Calculated properties

compound  space group  method  remark  result
GaHg2AgS4  I-42m, #121  HSE06 with spin–orbit coupling  -  undoped conductivity over relaxation time (a, 900 K) 0.0052 ×10¹⁸ per Ω m s; undoped conductivity over relaxation time (c, 900 K) 0.0052 ×10¹⁸ per Ω m s
SnBeCu2S4  I-42m, #121  r2SCAN with spin–orbit coupling  The undoped crystal's own electrons and holes change the coefficient by 10 μV/K or more up to 10¹⁹ per cm³ at 600 K and up to 10²⁰ at 900 K, and the second set's often at heavier doping and lower temperature too. Those values, of which some even have their sign reversed, hang on the gap, and on giving electrons and holes the same relaxation time. r2SCAN usually makes a gap too narrow. HSE06 gives these bands a gap of 1.16 eV  undoped conductivity over relaxation time (300 K) 0.0024 ×10¹⁸ per Ω m s; undoped conductivity over relaxation time (600 K) 0.18 ×10¹⁸ per Ω m s; undoped conductivity over relaxation time (900 K) 1.1 ×10¹⁸ per Ω m s
rocksalt lead(II) selenide  Fm-3m, #225  HSE06 with spin–orbit coupling  -  undoped conductivity over relaxation time (300 K) 0.078 ×10¹⁸ per Ω m s; undoped conductivity over relaxation time (600 K) 0.81 ×10¹⁸ per Ω m s; undoped conductivity over relaxation time (900 K) 2.5 ×10¹⁸ per Ω m s
BiSbTe  Pnma, #62  r2SCAN with spin–orbit coupling  The undoped crystal's own electrons and holes change the coefficient by 10 μV/K or more up to 10²⁰ per cm³ at 300 K, up to 10²⁰ at 600 K and up to 10²¹ at 900 K, and the second set's often at heavier doping and lower temperature too. Those values, of which some even have their sign reversed, hang on the overlap, and on giving electrons and holes the same relaxation time. r2SCAN can close a real gap. HSE06 gives these bands no gap  undoped conductivity over relaxation time (c, 300 K) 3.3 ×10¹⁸ per Ω m s; undoped conductivity over relaxation time (c, 600 K) 5.4 ×10¹⁸ per Ω m s; undoped conductivity over relaxation time (c, 900 K) 8.0 ×10¹⁸ per Ω m s
AlSiSe  R-3m, #166  HSE06 with spin–orbit coupling  -  undoped conductivity over relaxation time (a, 900 K) 0.00015 ×10¹⁸ per Ω m s; undoped conductivity over relaxation time (c, 900 K) 0.00031 ×10¹⁸ per Ω m s
naldrettite (Pd2Sb)  -  r2SCAN with spin–orbit coupling  The undoped crystal's own electrons and holes change the coefficient by 10 μV/K or more up to 10²¹ per cm³ at 300 K, up to 10²¹ at 600 K and up to 10²¹ at 900 K, and the second set's often at heavier doping and lower temperature too. Those values, of which some even have their sign reversed, hang on the overlap, and on giving electrons and holes the same relaxation time. HSE06 gives these bands no gap  undoped conductivity over relaxation time (300 K) 190 ×10¹⁸ per Ω m s; undoped conductivity over relaxation time (600 K) 190 ×10¹⁸ per Ω m s; undoped conductivity over relaxation time (900 K) 190 ×10¹⁸ per Ω m s
HfZnSr2S5  Cmc21, #36  r2SCAN with spin–orbit coupling  -  undoped conductivity over relaxation time (900 K) 0.0017 ×10¹⁸ per Ω m s
In3AgP2Te2  P-4m2, #115  r2SCAN with spin–orbit coupling  The undoped crystal's own electrons and holes change the coefficient by 10 μV/K or more up to 10¹⁹ per cm³ at 600 K and up to 10²⁰ at 900 K, and the second set's often at heavier doping and lower temperature too. Those values, of which some even have their sign reversed, hang on the gap, and on giving electrons and holes the same relaxation time. r2SCAN usually makes a gap too narrow. HSE06 gives these bands a gap of 0.60 eV  undoped conductivity over relaxation time (a, 300 K) 0.0081 ×10¹⁸ per Ω m s; undoped conductivity over relaxation time (a, 600 K) 0.30 ×10¹⁸ per Ω m s; undoped conductivity over relaxation time (a, 900 K) 1.2 ×10¹⁸ per Ω m s; undoped conductivity over relaxation time (c, 300 K) 0.0053 ×10¹⁸ per Ω m s; undoped conductivity over relaxation time (c, 600 K) 0.21 ×10¹⁸ per Ω m s; undoped conductivity over relaxation time (c, 900 K) 0.87 ×10¹⁸ per Ω m s
PtCuAsS2  Cmc21, #36  r2SCAN with spin–orbit coupling  The undoped crystal's own electrons and holes change the coefficient by 10 μV/K or more up to 10²⁰ per cm³ at 300 K, up to 10²⁰ at 600 K and up to 10²¹ at 900 K, and the second set's often at heavier doping and lower temperature too. Those values, of which some even have their sign reversed, hang on the overlap, and on giving electrons and holes the same relaxation time. r2SCAN can close a real gap. HSE06 gives these bands a gap of 0.43 eV  undoped conductivity over relaxation time (300 K) 5.3 ×10¹⁸ per Ω m s; undoped conductivity over relaxation time (600 K) 7.9 ×10¹⁸ per Ω m s; undoped conductivity over relaxation time (900 K) 12 ×10¹⁸ per Ω m s
CdSr2As2  Cmc21, #36  HSE06 with spin–orbit coupling  -  undoped conductivity over relaxation time (a, 600 K) 2.6e-05 ×10¹⁸ per Ω m s; undoped conductivity over relaxation time (a, 900 K) 0.0024 ×10¹⁸ per Ω m s; undoped conductivity over relaxation time (b, 600 K) 2.7e-05 ×10¹⁸ per Ω m s; undoped conductivity over relaxation time (b, 900 K) 0.0024 ×10¹⁸ per Ω m s; undoped conductivity over relaxation time (c, 600 K) 2.4e-05 ×10¹⁸ per Ω m s; undoped conductivity over relaxation time (c, 900 K) 0.0023 ×10¹⁸ per Ω m s
SnAgAsTe3  P21/m, #11  r2SCAN with spin–orbit coupling  The undoped crystal's own electrons and holes change the coefficient by 10 μV/K or more up to 10¹⁹ per cm³ at 600 K and up to 10²⁰ at 900 K, and the second set's often at heavier doping and lower temperature too. Those values, of which some even have their sign reversed, hang on the gap, and on giving electrons and holes the same relaxation time. r2SCAN usually makes a gap too narrow. HSE06 gives these bands a gap of 0.54 eV  undoped conductivity over relaxation time (best conducting, 300 K) 0.0073 ×10¹⁸ per Ω m s; undoped conductivity over relaxation time (best conducting, 600 K) 0.65 ×10¹⁸ per Ω m s; undoped conductivity over relaxation time (best conducting, 900 K) 3.5 ×10¹⁸ per Ω m s; undoped conductivity over relaxation time (second, 300 K) 0.0061 ×10¹⁸ per Ω m s; undoped conductivity over relaxation time (second, 600 K) 0.59 ×10¹⁸ per Ω m s; undoped conductivity over relaxation time (second, 900 K) 3.1 ×10¹⁸ per Ω m s
In3AlN4  Cm  HSE06 with spin–orbit coupling  -  undoped conductivity over relaxation time (900 K) 0.0010 ×10¹⁸ per Ω m s